First-principles data

Within r²SCAN+rVV10, Sr5As3 (space group P63/mcm) is found to have an E above hull of 0.0 meV/atom, a cohesive energy Ec of 3.66 eV per atom and a crystal density of 4.39 g/cm³.